Computed values

- La2NiAg2 (space group C2/m): r2SCAN second-order elastic constant C11 75.6 GPa, second-order elastic constant C12 48.8 GPa, second-order elastic constant C13 50.0 GPa, second-order elastic constant C22 80.4 GPa, second-order elastic constant C23 50.3 GPa, second-order elastic constant C33 84.2 GPa